DFT results

vdW-DF-cx gives tetragonal IrTi (uniaxial strain ε = -0.8% along [001]) (remark: doubtful) an energy relative to the unstrained cell of 0.900 meV/atom.

DFT-r2SCAN predicts that a random mixed crystal of DyCoxRu1−xSi (x = 0.25) [#62] has a mean sizes of spin moments in atomic spheres without 4f moments (Co) of 0.65 μB.

r²SCAN+rVV10 predicts that rhombohedral Ti3ZrSe8 [#166] has a mean Bader charge (Zr) of 1.99 e, a mean Bader charge (Ti) of 1.72 e and a mean Bader charge (Se) of -0.90 e.

DFT (LDA) predicts that rhombohedral SnInAu [#160] has a computed band gap of 0.00 eV.

DFT-r2SCAN gives Pt2ThO6 [P-31m] (no spin) a shear modulus of 56.8 GPa and a Young's modulus of 155 GPa.

r²SCAN with HSE06 band edges predicts that a substitutional F impurity at the S site in hexagonal Ag5KS3 [#190] (6h site at (0.09, 0.87, 0.25), under the most favorable growth conditions for the defect) has a formation energy with Fermi level at valence band top (charge +1) of 0.76 eV, a formation energy with Fermi level at valence band top (charge 0) of 1.94 eV and a formation energy with Fermi level at valence band top (charge -1) of 3.36 eV.

r²SCAN+SOC gives tetragonal PtMg2SrGe [#107] a formation energy of -0.69 eV per atom.

DFT-r2SCAN gives orthorhombic CaZn2O10P2 [#60] a largest spin moment within a sphere of 0.56 μB, a mean spin splitting in the top 1 eV of filled states of 0.003 eV, a mean spin splitting in the bottom 1 eV of empty states of 0.00 eV and a best other order less best altermagnet of 0.0 meV per magnetic atom.